Simulation summary

1. MnAuNiIn (F-43m): MACE-MPA-0 (machine-learned potential) volume of the unit cell (Z = 4) 259.0 Å³, volume per atom 16.19 Å³
2. B1 C2 V1 (R3m): PBE volume of the unit cell (hexagonal axes, Z = 3) 107.7 Å³
3. Ag1 Ho1 Se2 (I-42d): r2SCAN volume of the unit cell 480.6 Å³, number of formula units Z 4, volume per atom 30.04 Å³
4. Ti4 V1 (I4/m): PBEsol volume of the unit cell 158.1 Å³, number of atoms in the cell 10
5. ScAl2 (P63/mmc): HSE06 volume of the unit cell (Z = 4) 216.7 Å³, volume per atom 18.06 Å³
6. B1 P1 Si2 (R3m): r2SCAN volume of the unit cell (hexagonal axes, 12 atoms) 189.1 Å³
7. Li1 Se8 (Cm): MACE-MPA-0 (machine-learned potential) (remark: doubtful: it relaxed to a cell whose proportions differ from the given one's by over 8%) volume of the unit cell (Z = 2) 515.1 Å³
8. CaNi2AlAs (I-4m2): MACE-MPA-0 (machine-learned potential) volume of the unit cell 167.7 Å³, number of formula units Z 2, volume per atom 16.77 Å³
9. O6 Sn1 Sr2 Ti1 (P4/mmm): PBE volume of the unit cell 132.3 Å³, number of formula units Z 1
10. F3 Ga1 H6 N2 (C2/m): optB86b-vdW volume of the unit cell 198.2 Å³, number of atoms in the cell 24, volume per atom 8.260 Å³
11. WGeSi (P4/nmm): PET-MAD-S 1.6 (machine-learned potential) volume of the unit cell 85.24 Å³, number of formula units Z 2
12. FrTl4Cl5 (Immm): r2SCAN+rVV10 volume of the unit cell (20 atoms) 687.8 Å³, volume per atom 34.39 Å³
13. NbN (niobium nitride) (I4₁md): LDA volume of the unit cell (8 atoms) 84.03 Å³
14. In1 O3 W1 (P-1): r2SCAN+rVV10 volume of the unit cell 402.3 Å³, number of formula units Z 6
15. B2 ScRu (Pm-3m): r2SCAN+rVV10 volume of the unit cell (2 atoms) 32.24 Å³
16. W (Im-3m): LDA volume of the unit cell 30.84 Å³, number of atoms in the cell 2, volume per atom 15.42 Å³